Simulation summary

LaAsTe [P4/nmm, #129]
functional: GGA-PBE
unit cell volume (6 atoms): 171.9 Å³

half-Heusler ZrPdSn
functional: GGA-PBEsol
unit cell volume: 251.2 Å³
number of formula units Z: 4

baddeleyite-type titanium dioxide [P2_1/c, #14]
functional: r²SCAN+D3(BJ)-ATM
unit cell volume: 115.2 Å³
number of formula units Z: 4

SrMg2Ag3 [P6/mmm, #191]
functional: r²SCAN
volume of the unit cell: 136.6 Å³
number of atoms in the cell: 6

SiGe [P-6m2]
functional: MACE-MPA-0 (machine-learned potential)
conventional cell volume: 87.35 Å³
number of formula units Z: 2
volume per atom: 21.84 Å³

Ag2ClI [Amm2, #38]
functional: rVV10
volume of the conventional unit cell: 202.2 Å³
number of atoms in the cell: 8
volume per atom: 25.28 Å³

Cu2ZnSnS2Se2 [C2, #5]
functional: PET-OMAD-S (machine-learned potential)
unit-cell volume: 335.0 Å³
number of atoms in the cell: 16

TaRh6Au2 [Immm, #71]
functional: GGA-PBEsol
unit cell volume: 265.7 Å³
number of atoms in the cell: 18

MoReS2Te2 [Imm2, #44]
functional: GGA-PBE
unit cell volume (24 atoms): 537.5 Å³
volume per atom: 22.39 Å³

InGaAl2P2SbAs [Cm, #8]
functional: GFN1-xTB (tight binding)
cell volume V: 367.6 Å³
number of atoms in the cell: 16
volume per atom: 22.97 Å³

PrScS3 [Pnma]
functional: r²SCAN
unit cell volume (20 atoms): 451.0 Å³

Cd3HgMg4S2Se6 [Cm, #8]
functional: HSE
unit cell volume: 857.6 Å³
number of atoms in the cell: 32

BaMn3S4 [Pnma, #62]
functional: r²SCAN
cell volume: 758.4 Å³
number of formula units Z: 4

Mg2AsN3 [Cmc2_1, #36]
functional: r²SCAN
unit cell volume: 287.3 Å³
number of atoms in the cell: 24

SnPb2CGe2 [P3m1, #156]
functional: rev-vdW-DF2
cell volume V (Z = 1): 152.0 Å³

Sc4SiGeS2 [P2/m, #10]
functional: GGA-PBEsol
unit cell volume: 147.9 Å³
number of formula units Z: 1

Ti6PtIn [Pm-3]
functional: SCAN+rVV10
unit cell volume (Z = 1): 131.8 Å³

YPdCu4 [F-43m, #216]
functional: r²SCAN
unit cell volume (24 atoms): 345.1 Å³

Sc4P3Se [Pm-3m]
functional: SevenNet-l3i5 (machine-learned potential)
conventional cell volume (8 atoms): 153.5 Å³

Ti4CN3 [P4/mmm, #123]
functional: GFN1-xTB (tight binding)
volume of the unit cell (Z = 1): 74.94 Å³

AlB7N8 [Amm2, #38]
functional: GFN1-xTB (tight binding)
remark: doubtful: it relaxed to a cell whose proportions differ from the given one's by over 8%
cell volume V: 341.9 Å³
number of atoms in the cell: 32

Cu2HPS4 [P1, #1]
functional: LDA
volume of the conventional unit cell: 123.7 Å³
number of atoms in the cell: 8

Mo7Ag [P4/mmm]
functional: GGA-PBEsol
cell volume V (8 atoms): 124.2 Å³

BaV(BO3)2 [R-3, #148]
functional: r²SCAN+U
volume of the conventional unit cell (hexagonal axes, Z = 3): 354.3 Å³
volume per atom: 11.81 Å³